First-principles data

compound	symmetry	system	method	result
MnCoSb	P4/nmm	-	r²SCAN	computed band gap in the presence of spin-orbit coupling 0.00 eV
TaPt8Ga2	C2/m	-	r²SCAN	computed band gap in the presence of spin-orbit coupling 0.00 eV
ZrTiMoPt	F-43m	-	r²SCAN	computed band gap in the presence of spin-orbit coupling 0.00 eV
Ta5W4	I4/mmm	-	r²SCAN	computed band gap in the presence of spin-orbit coupling 0.00 eV
CoNi5Ir6	Immm	-	r²SCAN	computed band gap in the presence of spin-orbit coupling 0.00 eV
V3W3Al	P-1	-	r²SCAN	computed band gap in the presence of spin-orbit coupling 0.00 eV
W0.744Mo0.256S2	R3m	chemically disordered alloy	HSE06	computed band gap in the presence of spin-orbit coupling 1.52 eV; smallest vertical energy gap at the Brillouin-zone points calculated 2.23 eV; computed bandgap bowing coefficient b 0.15 eV
Sr3V0.5P1.5O8	R-3m	chemically disordered alloy	HSE06	computed band gap in the presence of spin-orbit coupling 5.47 eV
Pd6Ag3Sb	P2_1/m	-	HSE06	computed band gap in the presence of spin-orbit coupling 0.00 eV
CdGa10O16	R3m	-	HSE06	computed band gap in the presence of spin-orbit coupling 3.61 eV
La3Ga5TaO14	P321	-	r²SCAN	computed band gap in the presence of spin-orbit coupling 0.00 eV
AlTa4S8	F-43m	-	r²SCAN	computed band gap in the presence of spin-orbit coupling 0.00 eV
HfCu2	P6/mmm	-	r²SCAN	computed band gap in the presence of spin-orbit coupling 0.00 eV
Au2AgGa	P4/mmm	-	r²SCAN	computed band gap in the presence of spin-orbit coupling 0.00 eV
Rb8WMo8Sb6TeO48	C2	-	HSE06	computed band gap in the presence of spin-orbit coupling 1.62 eV
La6GeSb2S3	C2/m	-	r2SCAN+rVV10	computed band gap in the presence of spin-orbit coupling 0.00 eV